W₃Mo intermetallic [#10]; PET-OMAD-S (machine-learned potential); unit cell volume: 62.47 Å³; number of atoms in the cell: 4
V5Mg [Cmmm]; r²SCAN; unit cell volume: 171.0 Å³; number of formula units Z: 2; volume per atom: 14.25 Å³
Zr₂AgAl₃ intermetallic [#166]; HISS; unit cell volume (hexagonal axes): 320.3 Å³; number of formula units Z: 3
HfSi2C3 [Pmm2]; MS-B86bl; unit cell volume (Z = 2): 146.6 Å³
Sc₃Ti₄WTc₄Ru₄ [#225]; r²SCAN; unit cell volume (128 atoms): 1949 Å³
Sr₃Al₂Sn₂ intermetallic [#71]; MACE-MPA-0 (machine-learned potential); unit cell volume: 442.8 Å³; number of formula units Z: 2; volume per atom: 31.63 Å³
sodium thallium niobium oxide (Na₂TlNbO₄) [#121]; PBEsol; unit cell volume (Z = 2): 261.3 Å³
strontium tin selenide (SrSnSe₂) [#26]; WC; unit cell volume (8 atoms): 229.4 Å³; volume per atom: 28.68 Å³
ThSi2 [I41/amd]; r²SCAN; unit cell volume (12 atoms): 246.2 Å³
Th₃Ni₃Bi₄ intermetallic [#220]; HSEsol; unit cell volume: 902.4 Å³; number of atoms in the cell: 40
cesium scandium sulfide (CsScS₂) [#194]; PBEsol; unit cell volume (8 atoms): 198.4 Å³
RuCo₂PdNi₄ intermetallic [#115]; PBEsol; unit cell volume (Z = 1): 90.42 Å³